Bi<sub>4</sub>GeTe<sub>7</sub> [P-3m1] / optB86b-vdW / volume of the unit cell (Z = 1) 399.5 Å³
Ba<sub>3</sub>ClGaS<sub>4</sub> [I4/mcm] / r²SCAN / volume of the unit cell 977.8 Å³ / number of atoms in the cell 36
Hf3Zn2Pb [P4/mmm] / MACE-MPA-0 (machine-learned potential) (remark: doubtful: it relaxed to a cell whose proportions differ from the given one's by over 8%) / cell volume V (6 atoms) 119.4 Å³
F<sub>3</sub>Lu [Cmcm] / r²SCANh / unit-cell volume (16 atoms) 181.3 Å³
HgIn<sub>2</sub>Se<sub>2</sub> [P-6m2] / r²SCAN+rVV10 / conventional cell volume 153.6 Å³ / number of atoms in the cell 5 / volume per atom 30.72 Å³
GaIn2P3 [P3m1] / PBEsol / unit cell volume (Z = 1) 141.6 Å³ / volume per atom 23.61 Å³
CdCl2-type CoCl2 [R-3m] / rev-vdW-DF2 / unit cell volume (hexagonal axes, Z = 3) 179.4 Å³
PtCoNi2Si8 [P4mm] / PBE / unit cell volume (12 atoms) 166.9 Å³
AlMnTi [Amm2] / r²SCAN / volume of the conventional unit cell (24 atoms) 364.1 Å³
GeTiO4 [P21] / SevenNet-0 (machine-learned potential) / cell volume V (12 atoms) 240.2 Å³ / volume per atom 20.01 Å³
Mg4IrNiIn2 [P-6m2] / vdW-DF3-opt1 / cell volume V (Z = 1) 149.1 Å³
Ag<sub>4</sub>CoNi<sub>3</sub> [R3m] / r²SCAN (remark: doubtful) / conventional cell volume (hexagonal axes, Z = 3) 339.3 Å³ / volume per atom 14.14 Å³
Cu<sub>3</sub>Ga<sub>2</sub>Ni<sub>3</sub> [Pmmm] / PBEsol / unit cell volume (Z = 1) 91.27 Å³
AgCdCuSiTe<sub>4</sub> [I-4] / r²SCAN+rVV10 / cell volume 467.2 Å³ / number of formula units Z 2
Sb<sub>3</sub>Sn [P-4m2] / r²SCAN / unit cell volume 115.4 Å³ / number of atoms in the cell 4 / volume per atom 28.86 Å³
BaO<sub>6</sub>Ta<sub>2</sub> [P4/mmm] / r²SCANh / unit cell volume 126.3 Å³ / number of formula units Z 1 / volume per atom 14.04 Å³